DFT results

Within r2SCAN+rVV10, Rb<sub>2</sub>Tl<sub>3</sub>GaBr<sub>6</sub> (rubidium thallium gallium bromide) [C2/m, #12] is found to have an energy of formation of -1.19 eV per atom.
Within DFT (r2SCAN), YSc2NiCu2Al3 [Amm2] is found to have a unscreened plasma energy of free electrons of 4.16 eV, a least unscreened plasma energy over polarisations of 3.74 eV, a lowest plasmon of 14.59 eV, a plasmonic quality −ε1/ε2 at 633 nm of 0.07, a sunlight absorbed by an opaque piece of 42 % and a daylight through a 10 nm film of 27 %.
Within DFT (PBEsol), BeZn3SeTe3 [Cm] is found to have a mean electron mass of 0.15 electron masses.
Sc<sub>3</sub>Cu<sub>3</sub>SiGe<sub>2</sub> [P-62m, #189] was studied in hybrid DFT (HSE06), where its energy of formation equals -0.74 eV per atom.
intermetallic Sc<sub>3</sub>MgPt<sub>4</sub> [P4/mmm, #123] was studied in DFT (r2SCAN), where its mean interband ε2 from 800 to 2500 nm equals 17.
Na<sub>2</sub>POF<sub>5</sub> [Imm2, #44] was studied in hybrid DFT (HSE06), where its calculated smallest direct gap equals 6.523 eV.
AgPH<sub>2</sub>S [P-4, #81] was studied in r2SCANh, where its calculated least direct gap equals 2.56 eV, its density equals 2.98 g/cm³ and its energy above competing phases equals 59 meV/atom.
Within DFT (r2SCAN), intermetallic Ti<sub>2</sub>Al<sub>2</sub>WRu<sub>3</sub> [P4mm, #99] is found to have a calculated band gap of 0.00 eV.
Within DFT (PBEsol), MgYSc2Zn4 [R-3m] is found to have a density of states within about 0.4 eV of the Fermi level of 0.658 states/eV per atom, a shear modulus (Hill average) of 34.12 GPa, a Young's modulus (Hill average) of 88.36 GPa, an elastic constant C11 of 128.2 GPa, an elastic constant C12 of 37.63 GPa and an elastic constant C13 of 52.21 GPa.
GdI<sub>3</sub> (gadolinium iodide) [R-3, #148] was studied in r2SCAN+U ΔSCF, scaled to measurement, where its estimated energy of Ce³⁺'s lowest 4f-5d absorption equals 2.98 eV.
Within PET-OMat-S (machine-learned potential), CoCuNiSi<sub>3</sub> (cobalt copper nickel silicide) [R3m, #160] is found to have an energy of formation of -0.26 eV per atom.
Within DFT (r2SCAN), Ag<sub>3</sub>ScGeO<sub>5</sub> [C2/m, #12] is found to have a density of 6.61 g/cm³, an energy above competing phases of 42 meV/atom and a cohesive energy of 4.63 eV/atom.
Within HSE06 + SOC, TaP (tantalum phosphide) [I4<sub>1</sub>md, #109] is found to have a undoped conductivity over relaxation time (a, 300 K) of 24 ×10¹⁸ per Ω m s, a undoped conductivity over relaxation time (a, 600 K) of 38 ×10¹⁸ per Ω m s, a undoped conductivity over relaxation time (a, 900 K) of 53 ×10¹⁸ per Ω m s, a undoped conductivity over relaxation time (c, 300 K) of 6.1 ×10¹⁸ per Ω m s, a undoped conductivity over relaxation time (c, 600 K) of 12 ×10¹⁸ per Ω m s and a undoped conductivity over relaxation time (c, 900 K) of 18 ×10¹⁸ per Ω m s.
Within DFT (r2SCAN), CdHg<sub>3</sub>S<sub>2</sub>Te<sub>2</sub>(11-20) [R3m, #160] (slab thickness = 8.7 Å) is found to have a surface ionization energy of 5.51 eV.
TiV2PdN [P4/mmm] was studied in DFT (r2SCAN), where its field gradient Vzz (Ti) equals -6.72 ×10²¹ V/m², its field gradient's asymmetry (Ti) equals 0.13, its quadrupole coupling size (Ti) equals 40.1 MHz, its highest NQR line (Ti) equals 8.58 MHz, its field gradient Vzz (V) equals -6.91 ×10²¹ V/m² and its field gradient's asymmetry (V) equals 0.01.
Holes in Bi<sub>2</sub>WO<sub>6</sub> (bismuth tungsten oxide) [Cmc2<sub>1</sub>, #36] was studied in r2SCAN + SOC, where its Seebeck coefficient at 900 K (doping 1e+18 per cm³) equals 851 μV/K, its Seebeck coefficient at 900 K (doping 1e+19 per cm³) equals 653 μV/K, its Seebeck coefficient at 900 K (doping 1e+20 per cm³) equals 455 μV/K and its Seebeck coefficient at 900 K (doping 1e+21 per cm³) equals 259 μV/K.
Within DFT (r2SCAN), intermetallic ZrPdAl<sub>5</sub> [P4/mmm, #123] is found to have a field gradient Vzz (Zr) of -2.75 ×10²¹ V/m², a field gradient's asymmetry (Zr) of 0.00, a quadrupole coupling size (Zr) of 11.7 MHz, a highest NQR line (Zr) of 3.51 MHz, a field gradient Vzz (Pd) of 2.47 ×10²¹ V/m² and a field gradient's asymmetry (Pd) of 0.00.
Within DFT (r2SCAN), intermetallic YAu<sub>4</sub>Ga<sub>2</sub>Al [R-3m, #166] is found to have an absorption of a small sphere in water (400 to 700 nm) of 15 μm²/μm³ and an absorption of a small sphere in water (700 to 1350 nm) of 3.7 μm²/μm³.
Within DFT (r2SCAN), CsRb(O<sub>2</sub>)<sub>2</sub> [C2/m, #12] is found to have an electron mass (at 2° from [10−1]) of 1.3 m_e, an electron mass (along [101]) of 2.4 m_e and an electron mass (along b) of 3.5 m_e.
Within r2SCAN+U, CrVO3 [R3c] is found to have a rms displacement at 298 K (Cr, c) of 0.055 Å, a rms displacement at 298 K (Cr, perpendicular to c) of 0.053 Å, a rms displacement at 298 K (V, c) of 0.057 Å, a rms displacement at 298 K (V, perpendicular to c) of 0.055 Å, a rms displacement at 298 K (O, c) of 0.069 Å and a rms displacement at 298 K (O, perpendicular to c) of 0.064 Å.
Tl<sub>2</sub>RuBr<sub>6</sub> (thallium ruthenium bromide) [C2/m, #12] was studied in hybrid DFT (HSE06), where its calculated band gap equals 1.29 eV.
Within DFT (r2SCAN), La<sub>3</sub>Ti<sub>2</sub>O<sub>4</sub>N<sub>3</sub> [Immm, #71] is found to have an electrons per atom (filled shells, La 5d) of 1.2, a band centre from the valence band top (filled shells, La 5d) of -3.08 eV, an electrons per atom (filled shells, La 4f) of 0.2, a band centre from the valence band top (filled shells, La 4f) of -2.01 eV, an electrons per atom (filled shells, Ti 3d) of 2.1 and a band centre from the valence band top (filled shells, Ti 3d) of -3.39 eV.
Within r2SCAN+U, Cs<sub>3</sub>SrNi<sub>2</sub>F<sub>9</sub> (cesium strontium nickel fluoride) [P-3m1, #164] is found to have an electron density of states mass of 17 m_e, an effective density of conduction states at 300 K of 1.8e+21 per cm³, a distance to the next conduction band of its spin of 0.04 eV, a hole mass of 27 m_e, a hole density of states mass of 25 m_e and an effective density of valence states at 300 K of 3.2e+21 per cm³.
Nb2B [I4/m] was studied in DFT (r2SCAN), where its net moment equals 0.00 μB per atom.
LaSe<sub>2</sub> (lanthanum selenide) [P2<sub>1</sub>/c, #14] was studied in an optimally tuned hybrid (PBE-based, with a spin-orbit correction), where its calculated excess of the least direct gap over the band gap, by the optimally tuned hybrid equals 0.58 eV.
Mg<sub>2</sub>SSe [R-3m, #166] (external pressure of 10 GPa) was studied in mBJ, where its calculated smallest direct gap equals 4.064 eV.
Within r2SCAN+rVV10, C2H7AgN6O [P21/c] is found to have an energy of formation of -0.10 eV per atom.
intermetallic Cr<sub>5</sub>Co<sub>6</sub>Ru [Cmmm, #65] was studied in DFT (r2SCAN), where its mean Bader charge (Cr) equals 0.66 e, its mean Bader charge (Co) equals -0.47 e and its mean Bader charge (Ru) equals -0.48 e.
Within DFT (r2SCAN), ruthenium-99 Mössbauer spectra of intermetallic MgVRu<sub>2</sub> [P4/mmm, #123] is found to have an isomer shift against Ru metal (Ru) of -0.11 mm/s, a quadrupole coupling (Ru) of -0.14 mm/s, a field gradient Vzz (Ru) of -1.80 ×10²¹ V/m² and a field gradient's asymmetry (Ru) of 0.00.
The (101) surface of Rb2Li2GeO4 [P-1] (ending in Li over 2 Rb) was studied in DFT (r2SCAN), where its tensile surface stress averaged over directions equals 0.5 N/m.
CaSc<sub>2</sub>Te<sub>4</sub> (calcium scandium telluride) [P2/m, #10] was studied in r2SCAN + SOC (remark: The undoped crystal's own electrons and holes change the coefficient by 10 μV/K or more up to 10¹⁸ per cm³ at 300 K, up to 10¹⁹ at 600 K and up to 10²⁰ at 900 K, and the second set's often at heavier doping and lower temperature too. Those values hang on the gap, and on giving electrons and holes the same relaxation time. r2SCAN usually makes a gap too narrow. HSE06 gives these bands a gap of 0.54 eV), where its undoped Seebeck coefficient with scattering by density of states (300 K) equals 294 μV/K, its undoped Seebeck coefficient with scattering by density of states (600 K) equals 166 μV/K and its undoped Seebeck coefficient with scattering by density of states (900 K) equals 117 μV/K.
In7RhGeO8 [F-43m] was studied in DFT (r2SCAN), where its strongest Raman line equals 239 cm-1, its strongest Raman line percent of area equals 47, its strongest Raman line efficiency equals 3000 ×10⁻⁹ per cm per sr, its total Raman efficiency equals 6300 ×10⁻⁹ per cm per sr and its mean electronic permittivity equals 6.72.